First-principles data

Cd5TeS4 (I-4m2), interstitial Te
functional: r²SCAN+rVV10 with HSE06 band edges
unpaired electrons (charge +2): 0.00
unpaired electrons (charge +1): 1
unpaired electrons (charge 0): 0.00

beta-silicon nitride (No. 176), point defect V$_{Si}$
functional: r²SCAN with HSE06 band edges
unpaired electrons (charge -3): 1
unpaired electrons (charge -4): 0.00

Bi2O2(SeO4) (Ccce), C on O's site, site 16i at 0.16 0.18 0.41
functional: r²SCAN with HSE06 band edges
remark: further charges may be stable
unpaired electrons (charge +2): 0.00
unpaired electrons (charge +1): 1
unpaired electrons (charge 0): 0.00

K-phase YSiO$_{2}$N (No. 15), point defect Al$_{Si}$, site 8f at 0.2 0.21 0.12
functional: r²SCAN with HSE06 band edges
remark: further charges may be stable; By its imaginary polar vibration the perfect crystal would distort at 0 K, and these numbers are for the undistorted form
unpaired electrons (charge 0): 1
unpaired electrons (charge -1): 0.00